Simulation summary

Formula  Symmetry  Functional  Remark  Result
Co2IBr5  Fdd2  r2SCAN+rVV10  -  magnetic moment 0.00 μB per formula unit
icosahedral boron arsenide (B6As)  -  r2SCAN+rVV10  -  magnetic moment 0.00 μB/formula unit
Al3ZnAg4  P-6m2  r2SCAN  -  magnetic moment per formula unit 0.00 μB
AuBa2Cl2F3  Cmme  r2SCAN  -  net moment 0.00 μB/formula unit
W6CaO12  R-3  r2SCAN  -  total magnetic moment per formula unit 0.00 μB
RhNiCu  P4mm  LDA  another spin order may be lower  magnetic moment 0.73 μB/formula unit
MnHgCs2Cl6  Fm-3m  r2SCAN+U+rVV10  -  total magnetic moment per formula unit 0.00 μB
TaMn2Cu3O6  C2/m  HSE06  -  magnetic moment per formula unit 0.00 μB
OsAsP  P2_12_12_1  r2SCAN  -  net magnetic moment 0.00 μB per formula unit
TlAgC2N2  P4/mmm  r2SCAN  -  magnetic moment per formula unit 0.00 μB
RuKRbCl6  P312  r2SCAN+rVV10  -  total moment μ_tot 0.00 μB per formula unit
Mn2Nb4Ge  P6/mmm  r2SCAN  -  magnetic moment per formula unit 0.00 μB
Te2S4  Cmc2_1  rev-vdW-DF2  -  net moment per formula unit 0.00 μB
SnBeAg2Se4  I-4  r2SCAN  -  total moment μ_tot 0.00 μB per formula unit
Mo2O6·H2O  R3  r2SCAN  -  total moment μ_tot 0.00 μB per formula unit
SbXeF9  P1  r2SCAN  -  magnetic moment 0.00 μB per formula unit
VTi15O24  P1  HSE06  -  total magnetic moment 1.00 μB/formula unit
Sc4CsAs2Te3  P-6m2  r2SCAN+rVV10  -  magnetic moment 0.00 μB per formula unit
MgAgAs-type PtErSb  -  rMS-RPBEl  other calculations of this phase find no net moment  total moment μ_tot 2.90 μB per formula unit
BeSc3C4  Immm  r2SCAN  -  total magnetic moment 0.00 μB/formula unit
Ir2AuO2F8  P-1  r2SCAN  -  magnetic moment 0.00 μB per formula unit
AlIrCo3Ti3  C222_1  EV93  another spin order may be lower  total spin moment 2.94 μB/formula unit
Ba2GeAs2  P2_1/c  r2SCAN+rVV10  -  net moment 0.00 μB/formula unit
NbNaO3  Pnma  r2SCAN  -  total spin moment per formula unit 0.00 μB